DFT results

We ran r²SCAN on Pd2AgAu8 (C2/m) and found that its mean atomic volume is 17.0 A^3/atom.
When Li2Mg6Au (P-3m1, trigonal) is calculated with r²SCAN, the absorption cross section per unit volume of a small sphere in water from 400 to 700 nm is 12 μm²/μm³ and the absorption cross section per unit volume of a small sphere in water from 700 to 1350 nm is 4.1 μm²/μm³.